Computed values

When a-Ge37Se63 is calculated with r²SCAN+rVV10 (remark: a learned potential made the glass), the electronic contribution to the dielectric constant is 7.21 and the static dielectric constant ε0 is 11.6.